Task: estimate the r2SCAN shifted to the HSE06 gap result for Na2YPuS4 (P2/m).
Answer: calculated E_onset − E_g 0.26 eV, threshold energy for direct absorption of 10 per micrometer 3.22 eV, linear absorption coefficient (direct transitions, 589 nm) 0.18 per μm and photovoltaic efficiency limit of a 0.5 μm film from direct optical transitions 15.3 %

Task: estimate the MACE-MPA-0+D3(BJ) (machine-learned potential) result for SnSiO4 (P321).
Answer: highest Γ-point phonon frequency of the simulation cell 1188 cm^-1 and energy relative to the P63 ordering -2.319 meV per atom